First-principles data

PBEsol predicts that AlMg₂Y₃ (No. 123) has a frequency of the lowest Γ-point optical mode (negative values denote imaginary frequencies) of 82.35 cm⁻¹, a phonon contribution to the basal-plane electrical resistivity at room temperature of 82.10 μΩ·cm, a phonon-limited electrical resistivity ρc at room temperature of 83.69 μΩ·cm, a λe-ph of 0.547 and an electron mean free path at room temperature of 2.861 nm.
r2SCAN+U predicts that CoMn₂O₄ (No. 1) has an effective mass of electrons of 11.00 m₀.
r2SCAN+rVV10 gives amorphous Sb13In6Se81 (remark: a learned potential made the glass; this method failed its lab check; its conductivities tend to be low) a vibrational thermal conductivity at 600 K in the Allen–Feldman model of 0.141 W m-1 K-1.
r2SCAN gives BiTeSe (C2/m) an elastic shear modulus of 6 GPa and an E of 15 GPa.